First-principles data

- hexagonal V3AlC2 (0001) (space group P6_3/mmc), top layer V, then C: DFT (r2SCAN) workfunction 4.65 eV
- AuCd (space group P213), (201) surface: DFT (r2SCAN) workfunction 4.41 eV
- tetragonal TaMo2 (1 1 0) (space group P4/mmm), 9.0 Å thick: r2SCAN+SOC workfunction 4.55 eV
- Mn2TiV3(PO4)6 (space group R3), (10-11) surface, ending in V over O and O: DFT (r2SCAN) workfunction 5.86 eV
- orthorhombic Sc11Rh4In9 (1 2 0) (space group Cmmm): r2SCAN+rVV10 workfunction 3.80 eV
- V4O7 (space group P-1), (214) surface, ending in half a plane of O over half a plane of O and V4O3: DFT (r2SCAN) workfunction 4.92 eV
- hexagonal TmCuGe (0001) (space group P6_3/mmc), top layer CuGe, then Tm: DFT (r2SCAN) workfunction 4.94 eV
- monoclinic Sr2Rh2Sb (2 0 -1) (space group C2/c): r2SCAN+rVV10 workfunction 3.12 eV
- TiPtCuAl (space group F-43m), (110) surface, 4.3 Å film: optB88-vdW workfunction 4.61 eV
- Sc2Pd4ZnIn (space group R-3m), (10-10) surface, 5.2 Å film: hybrid DFT (HSE06) workfunction 3.82 eV
- orthorhombic MnPd7 (0 4 1) (space group Cmmm), top layer MnPd7, then MnPd7: DFT (r2SCAN) workfunction 5.00 eV
- La3Pt3Bi4 (space group I-43d), (110) surface, ending in LaPt over Bi: r2SCAN+rVV10 workfunction 3.71 eV
- monoclinic La2MgPt2Zn3 (1 0 0) (space group Cm), top layer La, then MgZn: DFT (r2SCAN) workfunction 2.64 eV
- cubic LiTiIrAl (1 1 0) (space group F-43m): DFT (r2SCAN) workfunction 4.15 eV
- tetragonal ScPd7 (1 1 4) (space group I4/mmm): DFT (r2SCAN) workfunction 4.82 eV
- monoclinic Ba(O2)3 (2 2 -1) (space group C2/c), top layer O, then half a layer of O, half a layer of O and BaO: DFT (r2SCAN) workfunction 4.66 eV
- MgLa2Ga2, (100) film, about 8 Å thick (on the ordered crystal's own axes), with Sn for the outermost Ga: hybrid DFT (HSE06) workfunction 3.05 eV
- A15 W (1 1 1), top layer 3 W, then W: DFT (r2SCAN) workfunction 4.38 eV [experiment: W (Im-3m): work function = 4.39 eV (single crystal, (111) face, Smith data set)]
- Lu6Ni2Sn (space group Immm), (101) surface, no spin: DFT (r2SCAN) workfunction 3.71 eV
- orthorhombic Sc3ZnN (1 1 0) (space group Cmcm), 9.4 Å thick: DFT (PBEsol) workfunction 2.98 eV
- rhombohedral Zr3O2 (10-10) (space group R-3c): DFT (r2SCAN) workfunction 3.32 eV
- monoclinic Ce2Mo2C3 (3 1 -1) (space group C2/m), top layer Mo, then Ce2C3: DFT (r2SCAN) workfunction 3.12 eV
- cubic Co2TaGa (1 0 0) (space group Fm-3m), top layer 2 Co, then TaGa: DFT (r2SCAN) workfunction 4.19 eV
- cesium-intercalated graphite (CsC8) (space group P6_222), (0001) facet, top layer half a layer of Cs, then 8 C: DFT (r2SCAN) workfunction 1.99 eV